DFT results

r²SCAN run on Cu3Sn4O12 (space group Im-3) finished: unscreened free-electron (Drude) plasma energy = 0.90 eV, lowest volume plasmon energy Ep = 0.41 eV, onset of interband transitions = 1.33 eV, extent of the optically clear region above the plasmon energy = 0.92 eV, total solar absorptance of an opaque surface = 80 %, T_vis of a 10 nm film = 66 %
r²SCAN run on ordered BaPd3Sb0.5As0.5 (space group R-3m, no. 166) finished: Re εr at 633 nm wavelength = 3.4, absorptive part ε2 of the complex permittivity for 633 nm light = 16
r²SCAN run on Ba2Nb2O7 (barium niobium oxide) (space group Cmc21, no. 36) (remark: signs depend on the cell's orientation) finished: Pockels coefficient r51 = -41.4 pm/V, Pockels coefficient r33 = -16.0 pm/V, Pockels coefficient r13 = -6.93 pm/V, Pockels coefficient r23 = -3.35 pm/V, Pockels coefficient r42 = -0.93 pm/V
HSE run on V5S4 (vanadium sulfide) (space group I4/m, no. 87) finished: calculated band gap = 1.04 eV
GGA-PBEsol run on ordered Cd0.25Hg0.75Se0.5Te0.5 (space group Cmm2, no. 35) finished: softest optical mode frequency at q = 0 (negative if unstable) = 16.48 1/cm
r²SCAN run on Cs2SrIrO6 (space group Fm-3m) finished: distance between the nearest iridium and oxygen atoms = 1.87 Å, distance between the nearest strontium and oxygen atoms = 2.51 Å, distance between the nearest cesium and oxygen atoms = 3.11 Å
MACE-MPA-0 (machine-learned potential) run on intermetallic TaRhNiAu (space group I-4m2, no. 119) finished: softest optical mode frequency at q = 0 (negative if unstable) = 91.53 1/cm
r²SCAN+U+rVV10 run on RbNiRhBr6 (rubidium nickel rhodium bromide) (space group P312, no. 149) finished: number of 4p electrons per rubidium atom in filled states = 6.0, normalized first moment of the occupied Rb 4p projected density of states about the VBM = -10.00 eV, number of 3d electrons per nickel atom in filled states = 8.3, normalized first moment of the occupied Ni 3d projected density of states about the VBM = -3.61 eV, number of 4d electrons per rhodium atom in filled states = 7.8, normalized first moment of the occupied Rh 4d projected density of states about the VBM = -1.91 eV
r²SCAN run on intermetallic Tm5Ir3 (space group P63/mcm, no. 193) finished: Im ε_inter at ħω = 3 eV = 16, Im ε_inter at ħω = 5 eV = 6.9
r²SCAN run on MgCuP (magnesium copper phosphide) (space group P-62m, no. 189) finished: formation enthalpy = -0.50 eV/atom
r²SCAN run on langasite-type Ba3Ga2Ge4O14, T = 600 K finished: phonon thermal conductivity along the a axis = 2.0 W/m·K, phonon thermal conductivity along b = 2.0 W/m·K, lattice thermal conductivity κl in the c direction = 2.6 W/m·K
r²SCAN run on germanium nitride (space group P31c, no. 159), T = 300 K finished: a-axis lattice thermal conductivity of a single 100 nm grain = 10 W/m·K, κL ∥ b (within one 100 nm grain) = 10 W/m·K, intragranular κ_lat along the c axis (grain size 100 nm) = 22 W/m·K
r²SCAN+rVV10 run on cubic Si (110)/orthorhombic InGaN2 (100) [wurtzite (11-20)] interface finished: work of separation = 2.47 J/m², shortest distance across the interface = 1.74 Å, dipole potential step across the interface = 0.982 eV
r²SCAN run on AgSbOS (space group P21, no. 4) finished: me* (24° from a*) = 0.42 m_e, effective mass of electrons along the crystallographic b axis = 0.44 m_e, effective mass of electrons at an angle of 2° to [10−1] = 0.79 m_e
r²SCAN run on SrSc2FeO6 (strontium scandium iron oxide) (space group R-3, no. 148) finished: volume per atom = 12.5 Å³ per atom
PET-MAD-S 1.6 (machine-learned potential) run on ordered Ba0.5Sr0.25Ca0.25Se0.25S0.75 (space group Pm, no. 6) finished: bulk modulus B0 = 49 GPa
r²SCAN+rVV10 with HSE06 band edges run on K3Al2As3 (space group P21/m), K vacancy, site 2e at 0.36 0.25 0.93 (remark: further charges may be stable) finished: trap level Et − Ev (-/0) = 0.19 eV, trap depth Ec − Et (-/0) = 1.90 eV
HSE run on Sn2HfGe3Se12 (space group P1) finished: calculated band gap = 2.08 eV
r²SCAN run on intermetallic Ta4FeRh (space group P4/mcc, no. 124) finished: d ln M/d ln V = 4.70, hydrostatic bulk modulus = 222 GPa
DFT-LDA run on Fe7Al (space group I4/mmm) (remark: without LO-TO splitting) finished: top zone-centre optical mode = 387 1/cm
r²SCAN+D3(BJ)-ATM run on ordered AlTe0.75S0.25 (space group Cm, no. 8) finished: low-frequency dielectric constant = 8.3
r²SCAN run on UAsSe (space group P4/nmm, no. 129) finished: elastic modulus c11 = 149 GPa, elastic modulus c12 = 65.2 GPa, elastic modulus c13 = 47.8 GPa, elastic modulus c33 = 129 GPa, elastic modulus c44 = 50.0 GPa, elastic modulus c66 = 72.2 GPa
r²SCAN run on PuZrAs2 (plutonium zirconium arsenide) (space group R-3m, no. 166) finished: volume-specific absorption cross-section σ_abs/V of a small sphere in H₂O (400–700 nm) = 16 μm²/μm³, volume-specific absorption cross-section σ_abs/V of a small sphere in H₂O (700–1350 nm) = 6.1 μm²/μm³
r²SCAN with spin–orbit coupling run on LiBa4Bi3O12 (space group Im-3m) finished: spin splitting ΔEVB = 0.00 meV, valence-band spin-splitting coefficient α = 0.00 eV Å, conduction-band spin splitting = 0.00 meV, spin-splitting coefficient α for conduction electrons = 0.00 eV Å